Computed values

1. Hg3SeS2 (Cmc21, no. 36): r²SCAN + spin-orbit coupling (remark: The undoped crystal's own electrons and holes change the coefficient by 10 μV/K or more up to 10¹⁹ per cm³ at 300 K, up to 10²⁰ at 600 K and up to 10²⁰ at 900 K, and the second set's often at heavier doping and lower temperature too. Those values, of which some even have their sign reversed, hang on the gap, and on giving electrons and holes the same relaxation time. r2SCAN can close a real gap. HSE06 gives these bands a gap of 0.23 eV) undoped carriers of each sign (300 K) 1.9e+18 per cm³, undoped carriers of each sign (600 K) 6.4e+18 per cm³, undoped carriers of each sign (900 K) 1.4e+19 per cm³
2. Zr3AlC2 MAX phase (P63/mmc): r²SCAN + spin-orbit coupling (remark: The undoped crystal's own electrons and holes change the coefficient by 10 μV/K or more up to 10²¹ per cm³ at 300 K, up to 10²¹ at 600 K and up to 10²¹ at 900 K, and the second set's often at heavier doping and lower temperature too. Those values hang on the overlap, and on giving electrons and holes the same relaxation time. r2SCAN can close a real gap. HSE06 gives these bands no gap) undoped carriers of each sign (300 K) 6.3e+21 per cm³, undoped carriers of each sign (600 K) 6.3e+21 per cm³, undoped carriers of each sign (900 K) 6.3e+21 per cm³